DFT results

* scheelite-type KTcO4 (#88), barium incorporated on the potassium sublattice (Ba_K), in the growth regime where the defect forms most readily: r²SCAN with HSE06 band edges (remark: further charges may be stable; Its formation energy is below zero at every Fermi level, so either the crystal takes up this defect in bulk, or a competing phase that would limit it isn't listed) charge-state +1 formation energy (EF at the VB maximum) -3.80 eV
* B-type Y2O3, fluorine incorporated on the oxygen sublattice (F_O), Wyckoff position 4i (0.03, 0, 0.66), at the chemical potential limit that most favours the defect: r²SCAN with HSE06 band edges charge-state +1 formation energy (EF at the VB maximum) -4.14 eV, charge-state 0 formation energy (EF at the VB maximum) 1.11 eV, charge-state -1 formation energy (EF at the VB maximum) 6.46 eV
* Ba2ZnMoO6 (#225), missing oxygen atom (v_O), in the growth regime where the defect forms most readily: r²SCAN with HSE06 band edges (remark: further charges may be stable) charge-state +2 formation energy (EF at the VB maximum) -4.92 eV, charge-state +1 formation energy (EF at the VB maximum) -2.15 eV
* InGaN2 (#26), missing gallium atom (v_Ga), atomic chemical potentials pinned by the products of host decomposition: r²SCAN with HSE06 band edges charge-state +3 formation energy (EF at the VB maximum) 2.99 eV, charge-state +2 formation energy (EF at the VB maximum) 3.28 eV, charge-state +1 formation energy (EF at the VB maximum) 3.96 eV, charge-state 0 formation energy (EF at the VB maximum) 5.54 eV, charge-state -3 formation energy (EF at the VB maximum) 10.84 eV
* Cu2ZnIn2S5 (#8), chromium incorporated on the zinc sublattice (Cr_Zn), in the growth regime where the defect forms most readily: r²SCAN with HSE06 band edges charge-state +2 formation energy (EF at the VB maximum) 0.67 eV, charge-state +1 formation energy (EF at the VB maximum) 0.57 eV, charge-state 0 formation energy (EF at the VB maximum) 1.03 eV, charge-state -1 formation energy (EF at the VB maximum) 2.36 eV
* TiSnO4 (#8), aluminum incorporated on the titanium sublattice (Al_Ti), 2a (0, 0, 0), allowed μi giving the lowest defect ΔHf: r²SCAN with HSE06 band edges charge-state +1 formation energy (EF at the VB maximum) 0.92 eV, charge-state -1 formation energy (EF at the VB maximum) 2.14 eV
* W7MoSe16 (#187), tungsten self-interstitial (W_i), in the growth regime where the defect forms most readily: r²SCAN+rVV10 with HSE06 band edges charge-state -2 formation energy (EF at the VB maximum) 8.54 eV
* brannerite CdV2O6, cadmium antisite on the vanadium site (Cd_V), in the growth regime where the defect forms most readily: r²SCAN with HSE06 band edges charge-state +1 formation energy (EF at the VB maximum) 4.64 eV, charge-state 0 formation energy (EF at the VB maximum) 5.05 eV, charge-state -1 formation energy (EF at the VB maximum) 7.08 eV, charge-state -2 formation energy (EF at the VB maximum) 9.38 eV, charge-state -3 formation energy (EF at the VB maximum) 11.38 eV
* beta-Si3N4 (P63/m), Zn on Si's site, in the growth that favours it most: r²SCAN with HSE06 band edges (remark: further charges may be stable) charge-state +1 formation energy (EF at the VB maximum) 5.30 eV, charge-state 0 formation energy (EF at the VB maximum) 4.91 eV, charge-state -1 formation energy (EF at the VB maximum) 5.94 eV, charge-state -2 formation energy (EF at the VB maximum) 7.67 eV
* ScSbSe3 (#160), fluorine incorporated on the selenium sublattice (F_Se), 3a (0, 0, 0.38), allowed μi giving the lowest defect ΔHf: r²SCAN+rVV10 with HSE06 band edges charge-state +1 formation energy (EF at the VB maximum) 0.66 eV, charge-state -1 formation energy (EF at the VB maximum) 2.16 eV
* C12H12CaN2O8 (#14), missing carbon atom (v_C), 4e site (0.28, 0.58, 0.06), in equilibrium with the decomposition products of the host: r²SCAN+rVV10 with HSE06 band edges charge-state +1 formation energy (EF at the VB maximum) 1.83 eV, charge-state 0 formation energy (EF at the VB maximum) 2.23 eV, charge-state -1 formation energy (EF at the VB maximum) 4.73 eV, charge-state -2 formation energy (EF at the VB maximum) 9.34 eV
* Sc2(SeO3)3 (#176), lithium interstitial (Li_i), in the growth regime where the defect forms most readily: r²SCAN with HSE06 band edges (remark: further charges may be stable) charge-state +1 formation energy (EF at the VB maximum) -2.00 eV